* As4 Fe1 [C2/m], evaluated at temperature T = 300 K: r²SCAN frequency at which the normalised accumulated lattice thermal conductivity reaches 50% 88 cm^-1, frequency at which the normalised accumulated lattice thermal conductivity reaches 90% 185 cm^-1
* Co1 P3 Si3 [P2_1], evaluated at temperature T = 600 K: r²SCAN frequency at which the normalised accumulated lattice thermal conductivity reaches 50% 97 cm^-1, frequency at which the normalised accumulated lattice thermal conductivity reaches 90% 173 cm^-1
* tetragonal LaOF, evaluated at temperature T = 300 K: r²SCAN frequency at which the normalised accumulated lattice thermal conductivity reaches 50% 77 cm^-1, frequency at which the normalised accumulated lattice thermal conductivity reaches 90% 304 cm^-1
* B2 Cl1 O4 Pr1 [P-1], evaluated at temperature T = 300 K: r²SCAN frequency at which the normalised accumulated lattice thermal conductivity reaches 50% 105 cm^-1, frequency at which the normalised accumulated lattice thermal conductivity reaches 90% 788 cm^-1
* Ba1 Ni1 O6 Te1 [P312], evaluated at temperature T = 300 K: r²SCAN+U frequency at which the normalised accumulated lattice thermal conductivity reaches 50% 76 cm^-1, frequency at which the normalised accumulated lattice thermal conductivity reaches 90% 227 cm^-1
* Mn5 O15 Sr6 [R32], evaluated at temperature T = 300 K: r²SCAN+U frequency at which the normalised accumulated lattice thermal conductivity reaches 50% 59 cm^-1, frequency at which the normalised accumulated lattice thermal conductivity reaches 90% 300 cm^-1
* Cu1 F6 Ge1 [P-1], evaluated at temperature T = 300 K: r²SCAN frequency at which the normalised accumulated lattice thermal conductivity reaches 50% 68 cm^-1, frequency at which the normalised accumulated lattice thermal conductivity reaches 90% 253 cm^-1
* S3 Sc2 [C2/m], evaluated at temperature T = 600 K: r²SCAN frequency at which the normalised accumulated lattice thermal conductivity reaches 50% 70 cm^-1, frequency at which the normalised accumulated lattice thermal conductivity reaches 90% 180 cm^-1